DFT results

V3Ga2N (space group P4132) by r²SCAN => heat capacity at 50 K and constant volume 15.6 J/(mol K), heat capacity at 100 K and constant volume 60.0 J/(mol K), heat capacity at 200 K and constant volume 108.6 J/(mol K), heat capacity at 298 K and constant volume 127.2 J/(mol K), heat capacity at 600 K and constant volume 143.4 J/(mol K), heat capacity at 1000 K and constant volume 147.0 J/(mol K)
V₃CoNi₂Si₃ (space group P2₁/c) by PBEsol+DMFT at 600 K with a fixed double counting => DMFT magnetic-ion character of the band-edge states (lesser of the two edge values, 0 if there is no gap or a broad band defines it) 0.00 %, electronic heat capacity coefficient by DMFT 26.1 mJ/(mol K²)
LiPbI3 (space group Cmc21) by r2SCAN+rVV10, harmonic => r2SCAN first phonon gap ω_top/ω_bottom (no gap = 1) 1.9, vibrational zero-point energy at the r²SCAN level 19.2 meV atom⁻¹, entropy of lattice vibrations at 298 K at the r2SCAN level 256.5 J/(mol K)
CaAu₂In₃ (space group Pmc2₁) by r²SCAN => energy above hull (E_hull) 32 meV atom⁻¹, cohesive energy (E_coh) 3.20 eV atom⁻¹, total density of states (TDOS) at E_F 0.31 per eV per atom, γ_band 4.32 mJ/(mol K²), volumetric mass density 9.35 g/cm3, formation energy with SOC -0.526 eV atom⁻¹